We ran GGA-PBE on PbZrBa2O6 in P4/mmm and found that its unit-cell volume (10 atoms) is 157.5 Å³ and its volume per atom is 15.75 Å³. We ran r2SCAN+rVV10 on V2Si2O7 in Fd-3m and found that its volume of the conventional unit cell (88 atoms) is 753.3 Å³. When RhNbTaTi in F-43m is calculated with GGA-PBEsol, the unit cell volume is 252.5 Å³, the number of formula units Z is 4 and the volume per atom is 15.78 Å³. We ran GGA-PBEsol on Ag3Lu2Y in P4/mmm and found that its unit-cell volume is 132.1 Å³ and its number of atoms in the cell is 6. We ran r2SCAN+D3(BJ) on Sn3CdO4 in Pmm2 and found that its volume of the unit cell (Z = 1) is 134.4 Å³. We ran MEAM (force field) on Ni3Mn2 in C2/m and found that its unit cell volume (10 atoms) is 115.4 Å³. When Cu4RbSe3 in P4/mmm is calculated with r2SCAN meta-GGA, the cell volume V is 161.0 Å³ and the number of formula units Z is 1. We ran PET-MAD-S 1.6 (machine-learned potential) on SnGe3HfSiN8 in Pm and found that its unit cell volume is 186.7 Å³ and its number of formula units Z is 1. When ilmenite-type zinc metastannate in R-3 is calculated with optB88-vdW, the volume of the unit cell (hexagonal axes, Z = 6) is 358.6 Å³. We ran r2SCAN meta-GGA on Ru4O9 in C2/c and found that its unit cell volume (Z = 4) is 547.6 Å³ and its volume per atom is 10.53 Å³. When Pd3Np in P63/mmc is calculated with optPBE-vdW, the unit cell volume (16 atoms) is 289.1 Å³. We ran r2SCAN meta-GGA on Ti2ZrSb in Cmcm and found that its volume of the conventional unit cell (16 atoms) is 320.0 Å³. We ran PBE+D3 on HgF2 in Fm-3m and found that its conventional cell volume (Z = 4) is 176.3 Å³. When Fe2MnGe3 in Cmmm is calculated with DFT-LDA, the unit cell volume is 164.4 Å³ and the number of formula units Z is 2. We ran r2SCAN+U on LuCrVO7 in R3 and found that its unit cell volume (hexagonal axes, Z = 3) is 588.9 Å³. When TaNiB in Cmcm is calculated with WC, the cell volume is 131.3 Å³ and the number of formula units Z is 4. When Co7NiSi8 in R3 is calculated with PET-OMat-S (machine-learned potential), the unit cell volume (hexagonal axes) is 523.6 Å³ and the number of formula units Z is 3. When Al2Pd4Mg3 in P-3m1 is calculated with r2SCAN-L, the unit-cell volume (9 atoms) is 139.4 Å³. When cadmium diarsenide (CdAs2) in I4122 is calculated with SCAN, the unit cell volume (Z = 4) is 302.1 Å³. When NiAs-type magnesium selenide is calculated with GGA-PBEsol, the cell volume is 81.37 Å³, the number of formula units Z is 2 and the volume per atom is 20.34 Å³. We ran PBE+D3(BJ) on MoW2TaS8 in P-6m2 and found that its conventional cell volume (12 atoms) is 212.3 Å³. We ran GGA-PBEsol on body-centered cubic sodium and found that its volume of the conventional unit cell (2 atoms) is 71.71 Å³. We ran rev-vdW-DF2 on PbGe2SnTe5 in P3m1 and found that its volume of the conventional unit cell (9 atoms) is 272.3 Å³ and its volume per atom is 30.26 Å³. We ran HSE06 hybrid DFT on La4N2Te3 in C2/c and found that its unit cell volume is 1041 Å³ and its number of atoms in the cell is 36.